Calculated properties

crystal, symmetry, theory, result
C1 S3 Sc4, #15, DFT (r2SCAN), volume of the unit cell 529.3 Å³; number of formula units Z 4; volume per atom 16.54 Å³
Bi2(SeO3)2(SeO4), C2/c, r²SCAN+rVV10, volume of the conventional unit cell 869.4 Å³; number of formula units Z 4
Mg3 Si1 Te12 Zn8, #1, HSEsol, volume of the conventional unit cell 704.9 Å³; number of formula units Z 1
C2 Hf3 N3 Ti3, #11, DFT (r2SCAN), unit cell volume 261.4 Å³; number of formula units Z 2
Au3 Ni3 Sn2, #6, DFT (PBE), conventional cell volume 131.8 Å³; number of atoms in the cell 8
Ba2 Ca1 S2 Se2 Sn1, #10, DFT (PBEsol), cell volume V 231.3 Å³; number of formula units Z 1
Cs2La2TeSe3, P3m1, hybrid DFT (HSE06), unit cell volume (8 atoms) 303.1 Å³
Ca1 Ga1 La2, #63, DFT (r2SCAN), unit cell volume 544.2 Å³; number of formula units Z 4